Simulation summary

CdAu2Ag6Zn3 (space group C2/m, monoclinic) / DFT-LDA / volume of the unit cell: 377.0 Å³ / number of atoms in the cell: 24